Computed values

Q: What does r2SCAN+U give for F10 K4 Ni3 in I4/mmm, No. 139?
A: The largest spin moment within a sphere is 1.74 μB.

Task: estimate the r2SCAN+rVV10 result for Cu1 O16 S2 Sb6 in P-1, No. 2.
Answer: largest spin moment within a sphere 0.66 μB

Task: estimate the r2SCAN+U result for Na5LiNi2(CO3)2(PO4)2 in Pm.
Answer: largest spin moment within a sphere 1.71 μB

Q: What does r²SCAN give for Cr1 Hf1 Na1 S4 in P2/m, No. 10?
A: The largest spin moment within a sphere is 2.77 μB.

Task: estimate the r²SCAN result for Fe1 Mn1 P2 in P21/m, No. 11.
Answer: largest spin moment within a sphere 2.16 μB

Q: What does r²SCAN give for Am1 O4 Sr2 in Pbam, No. 55?
A: The largest spin moment within a sphere is 4.55 μB and the best other order less best altermagnet is -9.4 meV per magnetic atom.

Q: What does r²SCAN give for Sc5AlSn3 in P63/mcm?
A: The largest spin moment within a sphere is 0.20 μB.

Task: estimate the r²SCAN result for Au2 Co1 Ta1 in P4mm, No. 99.
Answer: largest spin moment within a sphere 1.79 μB